First-principles data

Ac4Cu3GaO12 [#229] was studied in DFT-r2SCAN, where its total magnetic moment per formula unit equals 0.00 μB.
Ca2TiWO6 [P21/c] was studied in r2SCAN+U, where its total magnetic moment per formula unit equals 0.00 μB.
Within PBE+U, K4NiFe2O6 [#12] is found to have a total magnetic moment per formula unit of 0.00 μB.
Ni3Cd2Si3P6 [#217] was studied in DFT-PBE, where its total magnetic moment per formula unit equals 0.00 μB.
RuPd3P5 [#7] was studied in r2SCAN+rVV10, where its total magnetic moment per formula unit equals 0.00 μB.
Within DFT-PBEsol, SmPtSi [#109] (remark: other calculations of this phase find no net moment) is found to have a total magnetic moment per formula unit of 5.67 μB.
Within DFT-PBE, CaNi4Si [P6/mmm] is found to have a total magnetic moment per formula unit of 0.00 μB.
Within DFT (LDA), Mn3Sn [#194] (remark: other calculations of this phase find no net moment) is found to have a total magnetic moment per formula unit of 4.15 μB.
Within r2SCAN+rVV10, SrCaBi [#129] is found to have a total magnetic moment per formula unit of 1.0 μB.
Ca2PdVO5 [#2] was studied in PBE+U (remark: another spin order may be lower), where its total magnetic moment per formula unit equals 0.5 μB.
Within DFT-r2SCAN, Ta8Ir [R-3] is found to have a total magnetic moment per formula unit of 0.00 μB.
Within DFT-PBE, V6Mn7Ga13 [#166] (remark: another spin order may be lower) is found to have a total magnetic moment per formula unit of 5.33 μB.